Simulation summary

We ran PET-OMat-S (machine-learned potential) on Na2InGaTe4 (I-42m) and found that its polycrystalline shear modulus in the Voigt-Reuss-Hill approximation is 5.83 GPa, its Hill-averaged Young's modulus is 16.14 GPa, its C11 is 28.86 GPa, its C12 is 22.66 GPa, its C13 is 16.71 GPa and its C33 is 38.87 GPa.